First-principles data

## AcAsO3 [P21/m, no. 11]
DFT (r2SCAN) results
calculated least direct gap: 3.49 eV
calculated band gap with spin-orbit coupling: 3.49 eV